Computed values

At the DFT (r2SCAN) level, Ca3SnH2 (space group Cmcm) (at 300 K) shows a cubic force at classical thermal amplitudes (% of harmonic) of 19, a percent of heat-carrying phonon scattering due to four-phonon processes of 14 and a percentage contribution of tunneling to thermal conductivity of 7.
At the DFT (r2SCAN) level, alpha-V3S (600 K) shows a cubic force at classical thermal amplitudes (% of harmonic) of 21, a percent of heat-carrying phonon scattering due to four-phonon processes of 6 and a percentage contribution of tunneling to thermal conductivity of 9.
According to DFT (r2SCAN), Ca2B2O5 (space group P21/c) (at 300 K) has a cubic force at classical thermal amplitudes (% of harmonic) of 14, a percent of heat-carrying phonon scattering due to four-phonon processes of 16 and a percentage contribution of tunneling to thermal conductivity of 15.
According to r²SCAN+U, gallium aluminum vanadium oxide (Ga2AlVO6) (space group C2/c) (300 K) has a cubic force at classical thermal amplitudes (% of harmonic) of 14, a percent of heat-carrying phonon scattering due to four-phonon processes of 2 and a percentage contribution of tunneling to thermal conductivity of 1.
According to DFT (r2SCAN), yttrium fluoride (space group P6_3/m) (300 K) has a cubic force at classical thermal amplitudes (% of harmonic) of 16, a percent of heat-carrying phonon scattering due to four-phonon processes of 4 and a percentage contribution of tunneling to thermal conductivity of 4.
At the DFT (r2SCAN) level, calcium chromate (space group I4_1/amd) (600 K) shows a cubic force at classical thermal amplitudes (% of harmonic) of 20, a percent of heat-carrying phonon scattering due to four-phonon processes of 26 and a percentage contribution of tunneling to thermal conductivity of 19.
At the r²SCAN+rVV10 level, chalcopyrite CdSnSb2 (300 K) shows a cubic force at classical thermal amplitudes (% of harmonic) of 20, a percent of heat-carrying phonon scattering due to four-phonon processes of 23 and a percentage contribution of tunneling to thermal conductivity of 2.
According to DFT (r2SCAN), MgSeO4 (space group Pnma) (at 300 K) has a cubic force at classical thermal amplitudes (% of harmonic) of 15, a percent of heat-carrying phonon scattering due to four-phonon processes of 12 and a percentage contribution of tunneling to thermal conductivity of 16.